With r2SCAN, we obtain for CuBSeS (Cc) a G of 60.6 GPa, a modulus of elasticity of 154 GPa, a Poisson ratio (ν) of 0.27, a mass density of 4.99 g/cm3, a B of 109 GPa and an A^U of 0.57.
With r2SCAN, we obtain for the (010) face of LiSrP<sub>3</sub>O<sub>9</sub> (P-1) (outermost layer O, subsurface O, O and P, from the bulk band edges) a surface electron affinity of 2.20 eV.
Calculations on the (11-1) face of fergusonite lutetium niobate (C2/c) (outermost layer O, subsurface Lu, from the bulk band edges) with HSE06 yield a surface ionization potential of 6.77 eV.
Calculations on SrAlBi2 (P4/mmm) with HSE06 yield a V/N of 29.3 A^3/atom.
Calculations on AlGeTe<sub>3</sub> (P-31m) with optPBE-vdW yield a hole effective mass (harmonic mean over directions) of 0.347 m_0, an arithmetic mean of the Voigt and Reuss shear moduli of 13.08 GPa, a Young's modulus (Voigt–Reuss–Hill average) of 33.19 GPa, an elastic stiffness constant C<sub>11</sub> of 81.33 GPa and an elastic stiffness constant C<sub>12</sub> of 24.12 GPa.
With r2SCAN+rVV10 shifted to the HSE06 gap, we obtain for C<sub>14</sub>H<sub>12</sub>N<sub>2</sub>O<sub>3</sub> (P-1) a RI at 589 nm (vibration direction 37° from b) of 1.61, a refractive index at 589 nm for light polarized at 8° to a of 1.92 and a refractive index at 589 nm at 40° to the c axis of 2.13.
With r2SCAN, we obtain for Sc<sub>3</sub>CoGa<sub>3</sub>Sn<sub>2</sub> (P-62m) a number of 3d electrons per scandium atom in filled states of 1.9, an E<sub>F</sub>-referenced center of mass of the occupied Sc 3d partial DOS of -2.16 eV, a number of 3d electrons per cobalt atom in filled states of 7.9, an E<sub>F</sub>-referenced center of mass of the occupied Co 3d partial DOS of -1.98 eV, a number of 4s electrons per gallium atom in filled states of 1.1 and an E<sub>F</sub>-referenced center of mass of the occupied Ga 4s partial DOS of -7.13 eV.
Calculations on Mo<sub>3</sub>As (Pm-3n) (on the lattice of Nb3As) with HSE06 yield a computed bandgap of 0.00 eV.
Calculations on Tl2Cr2USe6 (C2/m) with r2SCAN+rVV10 yield a formation enthalpy of -0.92 eV/atom.
Calculations on zirconium incorporated on the niobium sublattice in Cu<sub>15</sub>TaNb<sub>4</sub>S<sub>20</sub> (P-4) with r2SCAN, against HSE06's band edges yield an acceptor charge transition level referenced to the VBM of 0.38 eV and an ionisation energy of the defect's deepest level with respect to the closer band edge of 0.38 eV.
With r2SCAN, we obtain for BaAgCrSe<sub>3</sub> (P2<sub>1</sub>/m) a Curie–Weiss θ of 243 K.
Calculations on SrPd<sub>4</sub>O<sub>8</sub> (R-3m) (+1.5% biaxial strain in the (0001) plane) with PET-MAD-S 1.6 (machine-learned potential) yield a V/N of 14.9 A^3/atom.
Calculations on IrPdZnSn (I-4m2) with r2SCAN yield a density of states at the Fermi level with spin-orbit coupling of 0.31 per eV per atom.
With HSE06, we obtain for carbon incorporated on the boron sublattice in CaPdNi<sub>3</sub>B (P6/mmm) (1 in 6) an average DOS within approximately ±0.4 eV of the Fermi level of 0.271 states/eV per atom.
With r2SCAN+U, we obtain for Li<sub>4</sub>MnFe<sub>3</sub>(BO<sub>3</sub>)<sub>4</sub> (P1) an EFG V<sub>zz</sub> (Mn) of 2.61 ×10²¹ V/m², a Mn-site field-gradient asymmetry parameter of 0.44, a Mn quadrupolar coupling magnitude of 20.9 MHz and a highest pure quadrupole resonance frequency of manganese of 6.05 MHz.
Calculations on MnFe2Pt9 (P4/mmm) with HSE06 (remark: not the ground state) yield an average DOS within approximately ±0.4 eV of the Fermi level of 0.366 states/eV per atom, a spin polarisation near the Fermi level of 4.15 % and a largest atomic spin magnetic moment of 4.352 Bohr magnetons.
Calculations on LaSc<sub>3</sub>S<sub>6</sub> (P2<sub>1</sub>/m) with HSE06 + SOC yield a 900 K intrinsic carrier concentration of 7.9e+15 cm^-3.
Calculations on Cs<sub>2</sub>GeOSeS (C2/m) with r2SCAN+rVV10 yield a formation enthalpy of -1.41 eV/atom.
Calculations on Nb<sub>5</sub>Cr (Cmmm) (-1% biaxial strain in the (001) plane) with r2SCAN yield a maximum distance from Nb to its first-shell neighbors of 3.399 Å and an out-of-plane strain ε<sub>⊥</sub> for the (001) orientation of 1.056 %.
Calculations on MgNb<sub>2</sub>Co<sub>2</sub> (P4/mbm) with r2SCAN yield a V/N of 15.2 A^3/atom.
Calculations on spinel ZnGa2O4 (Fd-3m) with M08-HX yield a computed bandgap of 8.00 eV.
Calculations on gold incorporated on the platinum sublattice (11-fold site) in Pt<sub>2</sub>Si (diplatinum silicide) (P31m) (1 in 18) with HSE06 yield an average DOS within approximately ±0.4 eV of the Fermi level of 0.100 states/eV per atom.
Calculations on CuMgSi<sub>4</sub>O<sub>10</sub> (P4/ncc) with r2SCAN yield a total magnetic moment per atom of 0.06 μB/atom.
With r2SCAN with HSE06 band edges, we obtain for N vacancy in AlN (Fm-3m) (in the growth that favours it most) a formation energy at the VBM for charge state -3 of 19.93 eV.
Calculations on CdGeO<sub>3</sub> (cadmium metagermanate) (R-3c) with HSE06 (remark: doubtful: it includes the strain energy of another functional's geometry) yield a formation enthalpy of -1.43 eV/atom.
Calculations on Ca3CuNi2(PO4)4 (C2/c) with r2SCAN+U yield an energy above hull (E<sub>hull</sub>) of 0.0 meV per atom and a mass density of 3.55 g/cm3.
With r2SCAN, we obtain for Ba<sub>2</sub>AuIn (P4/mmm) a plasma frequency ω<sub>p</sub> of 3.79 eV, a root mean square (RMS) electron velocity on the Fermi surface of 6.03 ×10⁵ m/s, a ρλ of 22.1 ×10⁻¹⁶ Ω m², a smallest principal plasma frequency of 3.69 eV, a largest intraband plasma frequency of 3.99 eV and a resistivity–mean free path product along the best axis of 19.6 ×10⁻¹⁶ Ω m².
With r2SCAN+rVV10, we obtain for Ba<sub>6</sub>RhAu (C2/m) a plasma frequency ω<sub>p</sub> of 1.99 eV, a root mean square (RMS) electron velocity on the Fermi surface of 3.32 ×10⁵ m/s, a ρλ of 43.2 ×10⁻¹⁶ Ω m², a smallest principal plasma frequency of 1.53 eV, a largest intraband plasma frequency of 2.29 eV and a resistivity–mean free path product along the best axis of 33.7 ×10⁻¹⁶ Ω m².
Calculations on Gd2Zr2O7 (Fd-3m) with r2SCAN yield a mass density of 6.85 g/cm3, a formation energy with respect to competing phases of 19 meV per atom and an energy of cohesion of 7.32 eV/atom.
Calculations on Zr<sub>2</sub>Nb<sub>2</sub>CN<sub>3</sub> (Cmmm) with MACE-MPA-0 (machine-learned potential) yield a lowest optical phonon frequency at Γ (imaginary shown as negative) of 37.06 cm⁻¹.
With PBEsol, we obtain for monoclinic indium germanate (-3.6% biaxial strain in the (100) plane) a strain energy of 17.80 meV per atom and an average of the two in-plane principal stresses (tension taken as positive) of -6.047 GPa.
With r2SCAN+rVV10, we obtain for RuAl(110) on a trigonal SiO<sub>2</sub>(01-11) substrate a minimum atom–atom distance between film and substrate of 1.86 Å.